Sn6SiO8 in F-43m by HSE03 -> theoretical bandgap energy 1.88 eV
C15H11ClO4 in P2_1 by r2SCAN+rVV10 -> number of electrons in occupied 3p states per Cl atom 5.1, barycentre of the filled part of the Cl 3p band referenced to the valence band edge Ev -3.12 eV
CaAl3.6Ga0.4O7 in C2/c, substitutionally disordered alloy by DFT-HSE06 -> theoretical bandgap energy 5.65 eV
FeCo2Zn in P4/mmm by DFT-r2SCAN -> Fermi-level density of states 0.44 per eV per atom
Ba3MgO in Pm-3m by DFT-PBEsol (remark: without LO-TO splitting) -> highest optical phonon frequency at Γ 138 cm-1
δ′-NbN in P63/mmc, +1.6% uniaxial strain along [0001], other dimensions held by DFT-r2SCAN -> product of resistivity and electron mean free path in the ab plane 32.04 10⁻¹⁶ Ω m², ρ0λ along c 22.66 10⁻¹⁶ Ω m², total energy per atom referenced to zero strain 5.548 meV per atom, σ_uniaxial (tensile > 0) 10.43 GPa
Mg2Si in Fm-3m by DFT-r2SCAN -> inverse absorption coefficient α⁻¹ at 30.4 nm from time-dependent density functional theory 862.9 nm, inverse absorption coefficient α⁻¹ at 58.4 nm from time-dependent density functional theory 146.2 nm, TDDFT reflectance at 30.4 nm 0.02 %, TDDFT reflectance at 58.4 nm 1.3 %
BiAlTeO6 in P-31c, electron carriers by r2SCAN+SOC -> Seebeck coefficient S at T = 900 K and doping concentration 1e+18 cm⁻³ -607 uV/K, Seebeck coefficient S at T = 900 K and doping concentration 1e+19 cm⁻³ -411 uV/K, Seebeck coefficient S at T = 900 K and doping concentration 1e+20 cm⁻³ -233 uV/K, Seebeck coefficient S at T = 900 K and doping concentration 1e+21 cm⁻³ -105 uV/K
NaFeF3 in Cmcm by r2SCAN+U -> 1D u_rms(Na) at 0 K 0.069 Å, 1D u_rms(Fe) at 0 K 0.044 Å, 1D u_rms(F) at 0 K 0.065 Å
CaMgAuGa in Amm2 by DFT-r2SCAN -> hyperbolic bandwidth 0.00 eV, average imaginary part of the interband relative permittivity (800–2500 nm) 37
PdCu3Al2 in C2/m by DFT-r2SCAN -> real part of the dielectric function at 633 nm -7.9, ε″(633 nm) 8.7
Fe6AlGe in P4/mmm by DFT-r2SCAN -> Δa/a0 in percent at a ΔV/V0 of 1% 0.36, Δc/c0 in percent at a ΔV/V0 of 1% 0.28
MgCrF5 in P21/c by r2SCAN+U -> electron band mass 2.70 m0
InIrO4 in P2_1/c, at 300 K by DFT-r2SCAN -> phonon thermal conductivity in the a direction inside one 100 nm grain 8.7 W m-1 K-1, b-axis lattice thermal conductivity of a single 100 nm grain 8.9 W m-1 K-1, grain-interior phonon thermal conductivity parallel to c at 100 nm grain size 10 W m-1 K-1
MnIr (110)/KMgH3 (110) interface by r2SCAN+rVV10 (remark: this method failed a lab check: work of separation) -> work per unit area to separate the interface into two free surfaces 2.06 J/m2
ordered Cd0.5Zn0.5Te in I-42d, Li replacing Zn by r2SCAN+rVV10 with HSE06 band edges -> (0/-) charge transition level above the VBM 0.05 eV, (0/-) charge transition level below the CBM 1.83 eV
Zr3Fe4As4 in Pm by DFT-r2SCAN -> modulus of rigidity 62.5 GPa, Young modulus 159 GPa, Poisson ratio 0.27, D_calc 7.11 g/cm3, bulk modulus (K) 117 GPa, Ranganathan–Ostoja-Starzewski anisotropy index 0.50
Pt8Al2Ge in C2/m by DFT-r2SCAN -> worst-axis ρ0λ 27.9 ×10⁻¹⁶ Ω m²
Fd-3m CoAl2O4(111) on P63/mmc WS2(0001) by r2SCAN+rVV10 with HSE06 band edges -> ΔEv (CoAl2O4 relative to WS2) -1.32 eV, ΔEc (CoAl2O4 relative to WS2) 2.26 eV
SrIn2P2 (0001)/BAs (111)B interface by r2SCAN+rVV10 -> work per unit area to separate the interface into two free surfaces 1.93 J/m2, minimum interfacial distance 1.92 Å, potential step due to the interface dipole -0.675 eV
Hf4PtAg in P4/mmm by DFT-r2SCAN -> DOS at EF with SOC 0.54 per eV per atom
AuIn2Bi in R-3m by r2SCAN+rVV10 -> D_calc 9.99 g/cm3, E_coh 3.10 eV per atom, electronic density of states at the Fermi level N(EF) 0.324 per eV per atom
interface of BiSc0.5In0.5O3 with Sr0.5Ca0.5ZrO3 (substrate: BiScO3(001)) by a dielectric-dependent hybrid+SOC -> ΔEv (BiSc0.5In0.5O3 relative to Sr0.5Ca0.5ZrO3) 1.327 eV, theoretical band gap Eg of BiSc0.5In0.5O3 3.562 eV, theoretical band gap Eg of Sr0.5Ca0.5ZrO3 6.003 eV
IrZnGe in P4/nmm by DFT-r2SCAN -> Fermi-level density of states 0.30 per eV per atom